Crystal & Symmetry & System & Functional & Remark & Result \\
\hline
monoclinic BiSb3O9 & P2_1/m, no. 11 & Ni substitutional on Sb (NiSb), site 4f at 0.47 0.01 0.7 & r2SCAN with HSE06 band edges & - & unpaired electron number in the q = +3 state 2; unpaired electron number in the q = +2 state 1; unpaired electron number in the q = 0 state 1; unpaired electron number in the q = -2 state 3; unpaired electron number in the q = -3 state 2 \\
V6WCr2 & P-1 & - & r2SCAN & - & plasma frequency 3.89 eV; Fermi velocity vF (rms) 2.78 ×10⁵ m/s; product of resistivity and mean free path 10.1 ×10⁻¹⁶ Ω m²; minimum plasma energy ħω_p 3.44 eV; maximum plasma frequency 4.36 eV; electrical resistivity times electron mean free path (ρ·λ) for transport along the best axis 8.39 ×10⁻¹⁶ Ω m² \\
tetragonal Li8N2Se & I4_1md, no. 109 & N 1s core level, reference: TiN, in space group 225 & r2SCAN & - & electron binding energy with the valence band edge Ev taken as zero 394.45 eV; core-level ΔEb -2.72 eV; initial-state contribution to the binding energy shift -3.58 eV; screening contribution to the core-level shift 0.86 eV \\
orthorhombic barium cerium selenide Ba3CeSe7 & Imm2, no. 44 & - & r2SCAN+rVV10 & - & electron effective mass m* 32.00 m_0 \\
a-GeTeSe (atomic ratio Ge:Te:Se = 7:87:6) & - & - & r2SCAN with HSE06's shift & a learned potential made the glass & refractive index at 1550 nm 4.781 \\
IrSi3As2 & P1 & - & r2SCAN & signs depend on the cell's orientation & piezoelectric strain coefficient d11 -0.6 pC/N; piezoelectric strain coefficient d12 -0.3 pC/N; piezoelectric strain coefficient d13 0.3 pC/N; piezoelectric strain coefficient d14 0.5 pC/N; piezoelectric strain coefficient d15 0.0 pC/N; piezoelectric strain coefficient d16 -0.5 pC/N \\
hexagonal SrMg5 intermetallic & P6/mmm, no. 191 & - & MACE-MPA-0 (machine-learned potential) & - & wavenumber of the lowest-lying optical phonon at the Brillouin zone centre (negative if imaginary) 42.63 1/cm \\
triclinic (O2)PbF5 & P-1, no. 2 & - & HSE06 & - & maximum absolute local magnetic moment on O (atomic-sphere integration) 0.28 μ_B \\
orthorhombic Hf2Mo intermetallic & Cmcm, no. 63 & - & PBEsol & without LO-TO splitting & maximum zone-center phonon frequency (no LO-TO splitting) 185 1/cm \\
orthorhombic Au3SiBi & Pmn2_1, no. 31 & - & r2SCAN & - & absorption cross section per particle volume (C_abs/V) for a small sphere immersed in water, 400 to 700 nm 12 μm²/μm³; absorption cross section per particle volume (C_abs/V) for a small sphere immersed in water, 700 to 1350 nm 3.7 μm²/μm³ \\
rhombohedral scandium indium chromium sulfide ScIn2CrS6 & R3, no. 146 & - & r2SCAN & - & cell volume per atom 20.6 A^3/atom \\
monoclinic lanthanum tin selenide La2SnSe4 & C2/m, no. 12 & - & r2SCAN+rVV10 & - & energy above hull (E_hull) 146 meV per atom; energy of cohesion 4.92 eV per atom; crystallographic density Dx 5.27 g/cc; formation energy with SOC -1.670 eV per atom \\
orthorhombic lead bromide iodide (PbIBr) & Pnma, no. 62 & - & r2SCAN+rVV10 & - & √⟨u²⟩ per Cartesian component for Pb at 298 K 0.168 Å; √⟨u²⟩ per Cartesian component for I at 298 K 0.142 Å; √⟨u²⟩ per Cartesian component for Br at 298 K 0.137 Å \\
triclinic AlSb2Se2Cl4 & P-1, no. 2 & - & r2SCAN+rVV10 & - & average partial charge on aluminum by Bader partitioning 2.46 e; average partial charge on antimony by Bader partitioning 0.95 e; average partial charge on selenium by Bader partitioning -0.57 e; average partial charge on chlorine by Bader partitioning -0.81 e \\
tetragonal Mg3B7O13S & I-4c2, no. 120 & - & r2SCAN shifted to the HSE06 gap & - & calculated offset of the absorption onset above the band gap 0.09 eV; optical absorption edge at 10 μm⁻¹ (direct transitions only) 3.91 eV; α at 589 nm (direct transitions only) 0.33 per μm; photovoltaic efficiency limit of a 0.5 μm film from direct optical transitions 12.8 % \\
orthorhombic Ba4PdZn3 intermetallic & Pmm2, no. 25 & - & r2SCAN & - & absorption cross section per particle volume (C_abs/V) for a small sphere immersed in water, 400 to 700 nm 33 μm²/μm³; absorption cross section per particle volume (C_abs/V) for a small sphere immersed in water, 700 to 1350 nm 6.8 μm²/μm³ \\
gamma-manganese(II) sulfide & - & at 4.5 GPa & HSE06 & not the ground state; doubtful & calculated band-gap energy 1.22 eV \\
hexagonal lanthanum nickel phosphide LaNiP & P6_3/mmc, no. 194 & - & r2SCAN & - & elastic modulus c11 186 GPa; elastic modulus c12 83.1 GPa; elastic modulus c13 82.8 GPa; elastic modulus c33 149 GPa; elastic modulus c44 50.3 GPa \\
orthorhombic silver scandium zirconium sulfide AgScZrS4 & Imma, no. 74 & - & r2SCAN & - & elastic modulus c44 33.3 GPa; elastic modulus c55 34.3 GPa; elastic modulus c66 16.8 GPa \\
junction between Al0.8125In0.1875P and Ga0.3125In0.6875P, coherently strained to (110)-oriented GaAs & - & - & HSE06+SOC & - & conduction band lineup (Ga0.3125In0.6875P measured from Al0.8125In0.1875P) 0.018 eV; valence band lineup (Al0.8125In0.1875P measured from Ga0.3125In0.6875P) -0.469 eV; calculated bandgap of Al0.8125In0.1875P 2.145 eV; calculated bandgap of Ga0.3125In0.6875P 1.693 eV \\
CaLa2Se3 & Immm & - & r2SCAN+rVV10 & - & cell volume per atom 27.3 A^3/atom \\
InMo3Se3 & P63/m & - & r2SCAN & - & bare conduction-electron plasma energy Ep 1.73 eV; minimum unscreened plasma energy over polarizations 0.15 eV; lowest bulk plasmon energy 0.70 eV; interband absorption onset energy 1.79 eV; width of the transparent region above the plasmon frequency 1.08 eV; absorptance averaged over the solar spectrum in the opaque limit 58 % \\
tetragonal lithium mercury oxide Li2HgO2 & I4/mmm, no. 139 & - & r2SCAN & - & energy above hull (E_hull) 121 meV per atom; energy of cohesion 3.22 eV per atom; crystallographic density Dx 7.09 g/cc; formation energy with SOC -1.372 eV per atom \\
trigonal yttrium copper sulfide YCu3S3 & P-31m, no. 162 & - & r2SCAN & - & αe 0.939; electron-polaron binding energy Eb 32 meV; polaron mass for electrons 1.0 m_0; Frohlich coupling strength for holes 0.742; stabilisation energy of the hole polaron 25 meV; effective mass of the hole polaron 0.72 m_0 \\